Calculated properties

FrLuMnSe3 (Cmcm); r²SCAN; mean spins with what they induce (Mn): 4.89 μB
TiCuAl (Cmcm); r²SCAN; mean spins with what they induce (Ti): 0.27 μB
NbVCrFe (F-43m); r²SCAN; mean spins with what they induce (V): 1.53 μB; mean spins with what they induce (Cr): 1.12 μB; mean spins with what they induce (Fe): 1.5 μB
F6FeSbTl (P1); r2SCAN+U; mean spins with what they induce (Fe): 4 μB
AgF3Ni (Cmcm); r2SCAN+U; mean spins with what they induce (Ni): 2 μB
dicesium lithium hexacyanochromate(III) (Fm-3m); r²SCAN; mean spins with what they induce (Cr): 3 μB
EuTl2 (P63/mmc); r2SCAN+U; mean spins with what they induce (Eu): 7.08 μB
CaCl5InMn (C2/c); r2SCAN+U+rVV10; mean spins with what they induce (Mn): 5 μB